ZrTiAsP [P63mc] was studied in DFT (r2SCAN), where its convex hull distance ΔE_hull equals 13 meV/atom, its cohesive energy of the solid equals 5.51 eV per atom, its density of states at the Fermi energy equals 0.32 per eV per atom, its bare linear specific-heat coefficient γb equals 3.00 mJ/(mol K²) and its crystal density equals 5.70 g/cc.

Within DFT (r2SCAN), Y5PtAg4 [P4/mmm] is found to have a convex hull distance ΔE_hull of 15 meV/atom, a cohesive energy of the solid of 4.29 eV per atom, a density of states at the Fermi energy of 0.60 per eV per atom, a bare linear specific-heat coefficient γb of 14.1 mJ/(mol K²), a crystal density of 7.65 g/cc and a ΔHf (incl. SOC) of -0.514 eV per atom.

A7 P [R-3m, rhombohedral] was studied in r²SCAN+rVV10, quasi-harmonic to first order, at constant pressure, with the electrons' part, if any, where its heat capacity at constant pressure at room temperature (r2SCAN) equals 22.0 J/(mol K). In the lab, P (α, white, I-43m) shows a heat capacity of 23.84 J/(mol K) (298.15 K).

CsCl-type YMg was studied in DFT (r2SCAN), where its phonon entropy Sph(50 K) equals 8.6 J/(mol K), its phonon entropy Sph(100 K) equals 26.2 J/(mol K), its phonon entropy Sph(200 K) equals 54.0 J/(mol K), its phonon entropy Sph(298 K) equals 72.4 J/(mol K), its phonon entropy Sph(600 K) equals 106.4 J/(mol K) and its phonon entropy Sph(1000 K) equals 131.8 J/(mol K).

AgAuZn14 [Amm2] was studied in DFT (r2SCAN), where its convex hull distance ΔE_hull equals 34 meV/atom, its cohesive energy of the solid equals 1.70 eV per atom, its density of states at the Fermi energy equals 0.19 per eV per atom, its bare linear specific-heat coefficient γb equals 7.2 mJ/(mol K²), its crystal density equals 8.70 g/cc and its ΔHf (incl. SOC) equals -0.025 eV per atom.

MgTiRhAl [F-43m, cubic] was studied in DFT (r2SCAN), where its constant-volume heat capacity (Cv, 50 K) equals 14.8 J/(mol K), its constant-volume heat capacity (Cv, 100 K) equals 45.2 J/(mol K), its constant-volume heat capacity (Cv, 200 K) equals 77.2 J/(mol K), its constant-volume heat capacity (Cv, 298 K) equals 88.4 J/(mol K), its constant-volume heat capacity (Cv, 600 K) equals 96.8 J/(mol K) and its constant-volume heat capacity (Cv, 1000 K) equals 98.8 J/(mol K).

A (100)-oriented surface of LaRuNiAs2 [P4/nmm, tetragonal] (thickness t = 4.2 Å) was studied in PBEsol+DMFT, where its Sommerfeld coefficient γ equals 12.040 mJ/(mol K²).

Within PBEsol+DMFT, a slab model of the (100) surface of IrNi4 (approximately 8 Å thick, {310} in cubic notation, with platinum replacing the outermost nickel) is found to have a Sommerfeld coefficient γ of 45.370 mJ/(mol K²).

Within PBEsol+DMFT, a (110)-oriented surface of Zr5RuFe4 [P4/mmm, tetragonal] (thickness t = 4.5 Å) is found to have a Sommerfeld coefficient γ of 64.69 mJ/(mol K²).

Within PBEsol+DMFT, Hf2CoIr2NiAl2 [P-4m2, tetragonal] is found to have a Sommerfeld coefficient γ of 22.400 mJ/(mol K²).

Within DFT (r2SCAN), Zr3SiC2 [P6_3/mmc, hexagonal] is found to have a convex hull distance ΔE_hull of 76 meV/atom, a cohesive energy of the solid of 7.08 eV per atom, a density of states at the Fermi energy of 0.28 per eV per atom, a bare linear specific-heat coefficient γb of 4.02 mJ/(mol K²) and a crystal density of 5.93 g/cc.

Within DFT (r2SCAN), Pt5InAs [P4/mmm, tetragonal] is found to have a convex hull distance ΔE_hull of 0.0 meV/atom, a cohesive energy of the solid of 5.21 eV per atom, a density of states at the Fermi energy of 0.14 per eV per atom, a bare linear specific-heat coefficient γb of 2.24 mJ/(mol K²), a crystal density of 16.84 g/cc and a ΔHf (incl. SOC) of -0.355 eV per atom.

Within r²SCAN+rVV10, Sn4Bi [R-3m, rhombohedral] is found to have a convex hull distance ΔE_hull of 208 meV/atom, a cohesive energy of the solid of 3.07 eV per atom, a density of states at the Fermi energy of 0.54 per eV per atom, a bare linear specific-heat coefficient γb of 6.40 mJ/(mol K²), a crystal density of 8.17 g/cc and a ΔHf (incl. SOC) of 0.213 eV per atom.

La3Zn4Ge4 [C2/m, monoclinic] was studied in DFT (r2SCAN), where its convex hull distance ΔE_hull equals 27 meV/atom, its cohesive energy of the solid equals 3.68 eV per atom, its density of states at the Fermi energy equals 0.27 per eV per atom, its bare linear specific-heat coefficient γb equals 6.9 mJ/(mol K²) and its crystal density equals 6.80 g/cc.

Sr2Au3AlSn4 [P-4m2, tetragonal] was studied in DFT (r2SCAN), where its convex hull distance ΔE_hull equals 41 meV/atom, its cohesive energy of the solid equals 3.59 eV per atom, its density of states at the Fermi energy equals 0.25 per eV per atom, its bare linear specific-heat coefficient γb equals 5.8 mJ/(mol K²), its crystal density equals 8.47 g/cc and its ΔHf (incl. SOC) equals -0.553 eV per atom.

NiRuP6 [C2/m, monoclinic] was studied in DFT (r2SCAN), where its convex hull distance ΔE_hull equals 31 meV/atom, its cohesive energy of the solid equals 4.37 eV per atom, its density of states at the Fermi energy equals 0.07 per eV per atom, its bare linear specific-heat coefficient γb equals 1.28 mJ/(mol K²) and its crystal density equals 4.63 g/cc.

RhCuAl4 [R-3m, rhombohedral] was studied in PBEsol+DMFT, where its Sommerfeld coefficient γ equals 5.166 mJ/(mol K²).

Within PBEsol+DMFT, TiCo [Pm-3m, cubic] (+2% biaxial strain in (110), no Poisson relaxation) is found to have a Sommerfeld coefficient γ of 10.360 mJ/(mol K²).

Within DFT (r2SCAN), MnPd4Sb [C2/m, monoclinic] is found to have a convex hull distance ΔE_hull of 66 meV/atom, a cohesive energy of the solid of 4.11 eV per atom, a density of states at the Fermi energy of 0.44 per eV per atom, a bare linear specific-heat coefficient γb of 6.18 mJ/(mol K²), a crystal density of 10.54 g/cc and a ΔHf (incl. SOC) of -0.403 eV per atom.

PdCd6 [Cmcm, orthorhombic] (temperature: 300) was studied in self-consistent phonons (a learned potential corrected by r²SCAN, on DFT's structure as the potential relaxed it when warm), where its SCPH phonon entropy Sph(300 K) from an ML potential with an r²SCAN correction equals 338.8 J/(mol K) and its SCPH anharmonicity σ at room temperature excluding zero-point fluctuations (interatomic potential corrected to the r2SCAN level) equals 0.35.

Ba3YScS6 [R-3c, rhombohedral] was studied in r²SCAN+rVV10, where its phonon entropy Sph(50 K) equals 38 J/(mol K), its phonon entropy Sph(100 K) equals 124 J/(mol K), its phonon entropy Sph(200 K) equals 266 J/(mol K), its phonon entropy Sph(298 K) equals 365 J/(mol K), its phonon entropy Sph(600 K) equals 550 J/(mol K) and its phonon entropy Sph(1000 K) equals 689 J/(mol K).

Hf-Ta-Zr-O glass (cation ratio Hf:Ta:Zr = 57:37:6) was studied in r²SCAN+rVV10 (remark: a learned potential made the glass), where its phonon entropy at room temperature equals 2.44 k_B per atom and its zero-point energy equals 69.5 meV/atom.

boron-nitrogen glass (71 at.% B and 29 at.% N, ρ = 2.458 g/cm³) was studied in r²SCAN+rVV10 (remark: a learned potential made the glass), where its phonon entropy at room temperature equals 0.833 k_B per atom and its zero-point energy equals 135 meV/atom.

Within DFT (r2SCAN), PtGeS [Pca2_1, orthorhombic] is found to have a phonon entropy Sph(50 K) of 5.4 J/(mol K), a phonon entropy Sph(100 K) of 22.2 J/(mol K), a phonon entropy Sph(200 K) of 56.1 J/(mol K), a phonon entropy Sph(298 K) of 81.6 J/(mol K), a phonon entropy Sph(600 K) of 130.8 J/(mol K) and a phonon entropy Sph(1000 K) of 168.6 J/(mol K).

Within r²SCAN+rVV10, GaSn4Te5 [Immm, orthorhombic] is found to have a convex hull distance ΔE_hull of 55 meV/atom, a cohesive energy of the solid of 3.20 eV per atom, a density of states at the Fermi energy of 0.34 per eV per atom, a bare linear specific-heat coefficient γb of 8.1 mJ/(mol K²), a crystal density of 6.49 g/cc and a ΔHf (incl. SOC) of -0.245 eV per atom.

Within DFT (r2SCAN), ScFe4Ga [F-43m, cubic] is found to have a convex hull distance ΔE_hull of 135 meV/atom, a cohesive energy of the solid of 4.35 eV per atom, a density of states at the Fermi energy of 1.05 per eV per atom, a bare linear specific-heat coefficient γb of 14.88 mJ/(mol K²) and a crystal density of 6.78 g/cc.

Within DFT (r2SCAN), YAg3Ti4O12 [Im-3, cubic] is found to have a convex hull distance ΔE_hull of 44 meV/atom, a cohesive energy of the solid of 5.78 eV per atom, a density of states at the Fermi energy of 0.24 per eV per atom, a bare linear specific-heat coefficient γb of 11.4 mJ/(mol K²) and a crystal density of 6.04 g/cc.

Rb4NaCe3O8 [R-3m, rhombohedral] was studied in r²SCAN+U, where its convex hull distance ΔE_hull equals 12 meV/atom, its density of states at the Fermi energy equals 0.73 per eV per atom, its bare linear specific-heat coefficient γb equals 27.5 mJ/(mol K²) and its crystal density equals 5.23 g/cc.

Ca2FeCo3Si2P2 [C2] (-2.4% biaxial strain in the (001) plane) was studied in PBEsol+DMFT, where its Sommerfeld coefficient γ equals 18.62 mJ/(mol K²).

Within PBEsol+DMFT, Mn5Si [P-62m, hexagonal] is found to have a Sommerfeld coefficient γ of 26.016 mJ/(mol K²).

Within r²SCAN, harmonic, TiV2O7 [Pa-3, cubic] is found to have a r2SCAN first phonon gap ω_top/ω_bottom (no gap = 1) of 1.07, a ZPVE (r²SCAN) of 73.4 meV/atom and a harmonic vibrational entropy at 298 K from r2SCAN of 205 J/(mol K).

Sc6MgAg5 [Immm, orthorhombic] was studied in DFT (r2SCAN), where its convex hull distance ΔE_hull equals 6 meV/atom, its cohesive energy of the solid equals 3.58 eV per atom, its density of states at the Fermi energy equals 0.70 per eV per atom, its bare linear specific-heat coefficient γb equals 19.9 mJ/(mol K²) and its crystal density equals 5.67 g/cc.